{"compound": "InSb", "space_group": "P21/m", "method": "r2SCAN", "remark": "doubtful", "volume of the unit cell (4 atoms) [Å³]": 112.1}
{"compound": "La6Ir3Te", "space_group": "P21/m", "method": "r²SCAN+rVV10", "volume of the unit cell (Z = 2) [Å³]": 605.4}
{"compound": "PtAuCu2Zn4", "space_group": "Pmmm", "method": "PET-OMat-S (machine-learned potential)", "volume of the unit cell [Å³]": 114.1, "number of atoms in the cell": 8}
{"compound": "HfV2C2", "space_group": "Immm", "method": "PET-MAD-S 1.6 (machine-learned potential)", "volume of the unit cell (Z = 2) [Å³]": 121.1}
{"compound": "NaCaAs", "space_group": "F-43m", "method": "HSE06", "volume of the unit cell [Å³]": 333.1, "number of atoms in the cell": 12}
{"compound": "Zr2OSe3", "space_group": "R-3m", "method": "r²SCAN+rVV10", "volume of the unit cell (hexagonal axes, 36 atoms) [Å³]": 781.9}
{"compound": "InB2Sb3", "space_group": "Imm2", "method": "PET-MAD-S 1.6 (machine-learned potential)", "volume of the unit cell (12 atoms) [Å³]": 269.5}
{"compound": "K2GeClBr3", "space_group": "Immm", "method": "PBEsol", "volume of the unit cell (14 atoms) [Å³]": 455.1}